Calculated properties

## amorphous Ta0.7P0.3O2.5 on InGaSb2
dielectric-dependent PBE0 results
remark: a learned potential made the glass; this method failed its lab check
calculated insulator bandgap Eg: 6.079 eV

## InSb–amorphous P0.8Hf0.2O2.4 interface
dielectric-dependent PBE0 results
remark: a learned potential made the glass; this method failed its lab check
calculated insulator bandgap Eg: 9.094 eV

## GaN–amorphous Nb0.6Si0.4O1.4N0.6 interface
dielectric-dependent PBE0 results
remark: a learned potential made the glass
calculated insulator bandgap Eg: 3.905 eV

## GaN–amorphous Y0.7Si0.3O1.41N0.16 interface
dielectric-dependent PBE0 results
remark: a learned potential made the glass
calculated insulator bandgap Eg: 5.707 eV

## single-layer MoS2–amorphous Mg0.9Al0.1O1.05 interface
dielectric-dependent PBE0 results
remark: a learned potential made the glass; this method failed its lab check
calculated insulator bandgap Eg: 5.724 eV

## Si–amorphous Ta0.9Nb0.1O2.5 interface
dielectric-dependent PBE0 results
remark: a learned potential made the glass; this method failed its lab check
calculated insulator bandgap Eg: 5.450 eV

## amorphous Nd0.7P0.3O1.8 on GaN
dielectric-dependent PBE0 results
remark: a learned potential made the glass; 4f levels left out
calculated insulator bandgap Eg: 6.358 eV

## amorphous Zn0.6Ho0.4O1.2 on GaN
dielectric-dependent PBE0 results
remark: a learned potential made the glass; 4f levels left out
calculated insulator bandgap Eg: 4.148 eV

## amorphous Be0.5Lu0.5O0.76N0.33 on Si
dielectric-dependent PBE0 results
remark: a learned potential made the glass; this method failed its lab check
calculated insulator bandgap Eg: 4.490 eV

## amorphous HfO2 on monolayer MoTe2
dielectric-dependent PBE0 results
remark: a learned potential made the glass; this method failed its lab check
calculated insulator bandgap Eg: 6.232 eV

## GaN–amorphous ZrO2 interface
dielectric-dependent PBE0 results
remark: a learned potential made the glass
calculated insulator bandgap Eg: 5.45 eV

## amorphous La2Sr2O5 on GaN
dielectric-dependent PBE0 results
remark: a learned potential made the glass
calculated insulator bandgap Eg: 4.542 eV

## InAs–amorphous Hf0.2Si0.8O2 interface
dielectric-dependent PBE0 results
remark: a learned potential made the glass; this method failed its lab check
calculated insulator bandgap Eg: 8.956 eV

## amorphous Zr1O1.45N0.36 on 4H-SiC
dielectric-dependent PBE0 results
remark: a learned potential made the glass
calculated insulator bandgap Eg: 4.138 eV

## amorphous Al0.9Sn0.1O1.55 on 4H-SiC
dielectric-dependent PBE0 results
remark: a learned potential made the glass
calculated insulator bandgap Eg: 6.028 eV

## GaAs–amorphous La0.9Si0.1O1.55 interface
dielectric-dependent PBE0 results
remark: a learned potential made the glass; this method failed its lab check
calculated insulator bandgap Eg: 5.441 eV